Computed values

Q: What does r2SCAN meta-GGA give for RhIr₈ (space group I4/mmm)?
A: The E_above_hull is 0.0 meV/atom, the atomization energy per atom is 6.95 eV atom⁻¹, the density of states at the Fermi energy is 0.85 per eV per atom, the Sommerfeld constant without mass enhancement is 18.09 mJ/(mol K²), the density is 21.4 g cm⁻³ and the spin-orbit-corrected formation energy per atom is -0.018 eV atom⁻¹.